Crystal & Symmetry & Case & Functional & Remark & Result \\
\hline
Ni2 Te1 Y2 & P$\bar{6}$m2 & - & r²SCAN & - & reflectance (450 nm) 40 %; reflectance (550 nm) 39 %; reflectance (633 nm) 40 %; reflectance (650 nm) 40 % \\
Au1 Ba8 N2 & C2/m & - & r2SCAN+rVV10 & - & bulk modulus 8 GPa \\
Sc4PtZnGa2 & R-3m & - & r²SCAN & - & formation energy -0.77 eV per atom \\
B6 In4 O15 & R3 & n-type carriers & HSE06+SOC & - & highest power factor over relaxation time (300 K) 3.1 ×10¹⁰ W/(m K² s); highest power factor over relaxation time (600 K) 8.4 ×10¹⁰ W/(m K² s); highest power factor over relaxation time (900 K) 15 ×10¹⁰ W/(m K² s) \\
Cu2 Li1 P2 Y1 & P$\bar{3}$m1 & mobile holes (h⁺) & r2SCAN+SOC & The undoped crystal's own electrons and holes change the coefficient by 10 μV/K or more up to 10²⁰ per cm³ at 300 K, up to 10²¹ at 600 K and up to 10²¹ at 900 K, and the second set's often at heavier doping and lower temperature too. Those values, of which some even have their sign reversed, hang on the overlap, and on giving electrons and holes the same relaxation time. r2SCAN can close a real gap. HSE06 gives these bands no gap & Seebeck coefficient at 900 K (doping 1e+18 per cm³) -13 μV/K; Seebeck coefficient at 900 K (doping 1e+19 per cm³) -12 μV/K; Seebeck coefficient at 900 K (doping 1e+20 per cm³) -8 μV/K; Seebeck coefficient at 900 K (doping 1e+21 per cm³) 47 μV/K \\
As1 Mn1 Pd2 & Fm$\bar{3}$m & - & r2SCAN+SOC & - & orbital moments (spins along a, Mn) 0.008 μB \\
Ba1 F1 Ga1 O4 Sr2 & I4/mcm & mobile holes (h⁺) & HSE06+SOC & - & Seebeck coefficient at 600 K (doping 1e+18 per cm³) 782 μV/K; Seebeck coefficient at 600 K (doping 1e+19 per cm³) 584 μV/K; Seebeck coefficient at 600 K (doping 1e+20 per cm³) 386 μV/K; Seebeck coefficient at 600 K (doping 1e+21 per cm³) 191 μV/K \\
As3 Sb1 Te4 Y8 & R$\bar{3}$m & - & r2SCAN+rVV10 & - & states at the Fermi level per eV per atom of its element (Y 4d) 0.64; states at the Fermi level per eV per atom of its element (Sb 5s) 0.003; states at the Fermi level per eV per atom of its element (Sb 5p) 0.086; states at the Fermi level per eV per atom of its element (As 4s) 0.005; states at the Fermi level per eV per atom of its element (As 4p) 0.061; states at the Fermi level per eV per atom of its element (Te 5s) 0.004 \\
ZnWF6 & R-3 & - & r2SCAN+U & elastically unstable & elastic constant (C15) 14.8 GPa \\
As3 Si3 Ti10 & P$\bar{6}$2m & - & r²SCAN & - & mean interband ε2 from 800 to 2500 nm 37 \\
Pd$_2$Si (11$\bar{2}$1) on a rhombohedral GeTe (11$\bar{2}$0) substrate & - & - & r2SCAN+rVV10 & - & shortest distance across 2.48 Å; interface dipole 0.32 eV \\
Ga5SbAs4 & P21 & - & the study of doping limits (r2SCAN+rVV10, against HSE06's band edges) & - & p-type doping limit above the valence-band top -0.97 eV; n-type doping limit below the conduction-band bottom -0.09 eV \\
SmNiSi3 & Cmmm & - & r²SCAN & - & width of the hyperbolic range of photon energy 0.00 eV; chroma C* 1; lightness L* 76.6; redness a* 0.00; yellowness b* 1; least plasma energy over polarisations 2.56 eV \\
Bi4 Hg3 Sb2 & P$\bar{1}$ & H$_\text{i}$ & r2SCAN+rVV10 & - & binding energy of one added H atom -0.72 eV; volume that one added H atom takes up 7.1 Å³; change of the cell's net moment with one H atom added 0.00 μB \\
C$_{20}$H$_{20}$AgF$_6$N$_4$P & I$\bar{4}$ & - & r²SCAN & - & r2SCAN gap without the coupling 2.84 eV \\
Ba4 Nb2 O12 W1 & R3m & mobile holes (h⁺) & r2SCAN+SOC & The holes are so heavy that they may hop rather than move in bands, which the calculation assumes & highest power factor over relaxation time (300 K) 21 ×10¹⁰ W/(m K² s); highest power factor over relaxation time (600 K) 27 ×10¹⁰ W/(m K² s); highest power factor over relaxation time (900 K) 28 ×10¹⁰ W/(m K² s) \\